At the HSE level, Ag2CuPO4 (space group No. 1) shows a lattice constant a of 4.939 Å, a b lattice parameter of 4.923 Å, a lattice parameter c of 5.481 Å, a density of 5.846 g/cc, a mean nearest-neighbour (NN) spacing of 1.782 Å and a d_min(Ag–first shell) of 2.323 Å.
At the r²SCAN level, Sr3ZnCuO5 (space group No. 44) shows a volume per atom of 14.2 Å^3/atom.
At the r²SCAN level, La2Au4Zn3Sn (space group No. 115) shows an interband imaginary permittivity ε″ at 0.5 eV of 108, an interband imaginary permittivity ε″ at 0.75 eV of 62, an interband imaginary permittivity ε″ at 1 eV of 37, an interband imaginary permittivity ε″ at 1.25 eV of 26, an interband imaginary permittivity ε″ at 1.5 eV of 20 and an interband imaginary permittivity ε″ at 2 eV of 16.
According to r²SCAN, Mg3In4Al (space group No. 139) has an interband imaginary permittivity ε″ at 0.5 eV of 103, an interband imaginary permittivity ε″ at 0.75 eV of 54, an interband imaginary permittivity ε″ at 1 eV of 64, an interband imaginary permittivity ε″ at 1.25 eV of 44, an interband imaginary permittivity ε″ at 1.5 eV of 39 and an interband imaginary permittivity ε″ at 2 eV of 20.
At the r²SCAN+U level, the (11-1) Al2V3O6 surface (space group No. 12) shows a γ_surf of 1.48 J/m^2.
According to r²SCAN, ordered Ba0.5Sr0.5GaSi (space group No. 194) has a Fermi-level DOS projected onto Ba 5d orbitals (per eV per Ba atom) of 0.69, a Fermi-level DOS projected onto Sr 4d orbitals (per eV per Sr atom) of 0.50, a Fermi-level DOS projected onto Ga 4s orbitals (per eV per Ga atom) of 0.020, a Fermi-level DOS projected onto Ga 4p orbitals (per eV per Ga atom) of 0.26 and a Fermi-level DOS projected onto Si 3p orbitals (per eV per Si atom) of 0.16.
According to r²SCAN+U, elpasolite Rb2NaFeF6 has an occupation n_4p per Rb atom of 6.0, a rubidium 4p band centre (filled states only, valence band top at zero) of -7.39 eV, an occupation n_3d per Fe atom of 5.5, an iron 3d band centre (filled states only, valence band top at zero) of -4.92 eV, an occupation n_2p per F atom of 5.8 and a fluorine 2p band centre (filled states only, valence band top at zero) of -1.85 eV.
According to r²SCAN, ordered Hf2Se2.5S0.5 (space group No. 12) has an interband imaginary permittivity ε″ at 3 eV of 8.7 and an interband imaginary permittivity ε″ at 5 eV of 8.0.
At the PET-MAD-S 1.6+D3(BJ) (machine-learned potential) level, Fr2Rb2Ag4Te3Se (space group Cm) shows a volume per atom of 34.6 Å^3/atom.
According to r²SCAN, the (10-1) surface of NiPdSi2 (space group P21/m) (ending in NiPd over Si) has a mean tensile surface stress (τ11 + τ22)/2 of 1.8 N/m.
According to r²SCAN, ordered BaZn2Sn1.5Ge0.5 (space group No. 115) has a lightness in the CIE L*a*b* color space of 79, an a* of -2, a CIELAB b* of -2 and a C* of 3.
At the r²SCAN+rVV10 level, Ta2VTe6 (space group No. 12) shows a G-modulus of 20.4 GPa, an E of 50.2 GPa, a transverse contraction ratio of 0.23, a density of 7.89 g/cc, a bulk modulus under hydrostatic loading of 27.3 GPa and a universal anisotropy factor AU of 2.0.
According to HSE, the complex formed by substitutional silicon on the yttrium site and an oxygen interstitial in cubic yttrium sesquioxide (remark: the host may rearrange around Si_Y–O_i(0)) has a metastable (0/+) thermodynamic transition level above the valence band edge of 2.26 eV, a metastable (0/+) thermodynamic transition level below the conduction band edge of 3.40 eV, a metastable (−/0) thermodynamic transition level above the valence band edge of 1.32 eV and a metastable (−/0) thermodynamic transition level below the conduction band edge of 4.33 eV.
At the HSE level, substitutional iodine on the selenium site in Ag2CdSnS2Se2 (space group No. 5) (1 of 8 replaced) shows a calculated largest energy gap near the Fermi level of 0.647 eV and a calculated gap between the highest occupied and lowest unoccupied levels of 0.000 eV.
According to r²SCAN+rVV10 with HSE06 band edges, P63mc CdS(10-10) on R-3m RbLuS2(10-14), fit 3 has a valence band offset ΔEv (positive if lower in the substrate) of -0.439 eV and a conduction band offset ΔEc (positive if lower in the substrate) of -1.48 eV.
According to HSE, CuPN2 (space group I-42d) (-2.4% biaxial strain in the (001) plane) has a volume per atom of 9.3 Å^3/atom.